Computed values

* HfMnAs₂ in P3m1: DFT (r2SCAN) calculated band gap E_g 0.00 eV